DFT results

Formula	Symmetry	System	Method	Result
C₄H₆HgN₈	I4₁/a, #88	-	r2SCAN+rVV10 shifted to the HSE06 gap	photon energy at which the direct absorption coefficient reaches 1 μm⁻¹ 5.60 eV; theoretical absorption threshold measured from the band-gap energy 0.19 eV; photon energy at which the direct absorption coefficient reaches 10 μm⁻¹ 5.88 eV; α_dir(589 nm) 0.00 per μm; maximum theoretical PV efficiency for a 0.5-micrometer-thick absorber (direct absorption only) 0.0 %
FePd₇	Fm-3m, #225	+2.25% isotropic strain within the (110) plane	PBEsol	mass density 11.33 g cm⁻³; average nearest-neighbor distance ⟨dNN⟩ 2.674 Å; shortest Fe nearest-neighbour distance 2.674 Å; first-shell Fe bond distance (max.) 2.785 Å; lattice strain Δd/d0 of the (110) planes -1.818 %